{"compound": "Y3Mg3Au2Ga", "space_group": "#189", "method": "r2SCAN", "optical reflectivity R at 450 nm [%]": 60, "optical reflectivity R at 550 nm [%]": 60, "optical reflectivity R at 633 nm [%]": 61, "optical reflectivity R at 650 nm [%]": 61}
{"compound": "ordered Zn2In0.5Ga0.5", "space_group": "#216", "method": "r2SCAN", "optical reflectivity R at 450 nm [%]": 91, "optical reflectivity R at 550 nm [%]": 92, "optical reflectivity R at 633 nm [%]": 92, "optical reflectivity R at 650 nm [%]": 92}
{"compound": "Au2SbTe", "space_group": "R-3m", "method": "r2SCAN", "optical reflectivity R at 450 nm [%]": 70, "optical reflectivity R at 550 nm [%]": 70, "optical reflectivity R at 633 nm [%]": 76, "optical reflectivity R at 650 nm [%]": 77}
{"compound": "Ti5NbRu6", "space_group": "#71", "method": "r2SCAN", "optical reflectivity R at 450 nm [%]": 64, "optical reflectivity R at 550 nm [%]": 59, "optical reflectivity R at 633 nm [%]": 58, "optical reflectivity R at 650 nm [%]": 57}
{"compound": "Ca5Ni15B4", "space_group": "#194", "method": "r2SCAN", "optical reflectivity R at 450 nm [%]": 51, "optical reflectivity R at 550 nm [%]": 56, "optical reflectivity R at 633 nm [%]": 59, "optical reflectivity R at 650 nm [%]": 59}
{"compound": "SrCaZnGe", "space_group": "F-43m", "method": "r2SCAN", "optical reflectivity R at 450 nm [%]": 58, "optical reflectivity R at 550 nm [%]": 58, "optical reflectivity R at 633 nm [%]": 60, "optical reflectivity R at 650 nm [%]": 60}
{"compound": "Ni2CuB2", "space_group": "P4/mbm", "method": "r2SCAN", "optical reflectivity R at 450 nm [%]": 49, "optical reflectivity R at 550 nm [%]": 46, "optical reflectivity R at 633 nm [%]": 48, "optical reflectivity R at 650 nm [%]": 49}
{"compound": "Y2Ni3GaGe4", "space_group": "#115", "method": "r2SCAN", "optical reflectivity R at 450 nm [%]": 46, "optical reflectivity R at 550 nm [%]": 50, "optical reflectivity R at 633 nm [%]": 50, "optical reflectivity R at 650 nm [%]": 51}
{"compound": "NbZnAl", "space_group": "#74", "method": "r2SCAN", "optical reflectivity R at 450 nm [%]": 51, "optical reflectivity R at 550 nm [%]": 52, "optical reflectivity R at 633 nm [%]": 52, "optical reflectivity R at 650 nm [%]": 52}
{"compound": "full-Heusler Rh2HfIn", "method": "r2SCAN", "optical reflectivity R at 450 nm [%]": 44, "optical reflectivity R at 550 nm [%]": 36, "optical reflectivity R at 633 nm [%]": 46, "optical reflectivity R at 650 nm [%]": 47}
{"compound": "Hf3N2", "space_group": "#164", "method": "r2SCAN", "optical reflectivity R at 450 nm [%]": 57, "optical reflectivity R at 550 nm [%]": 52, "optical reflectivity R at 633 nm [%]": 48, "optical reflectivity R at 650 nm [%]": 49}
{"compound": "Ba2MgAu4Ga3", "space_group": "#115", "method": "r2SCAN", "optical reflectivity R at 450 nm [%]": 61, "optical reflectivity R at 550 nm [%]": 64, "optical reflectivity R at 633 nm [%]": 65, "optical reflectivity R at 650 nm [%]": 64}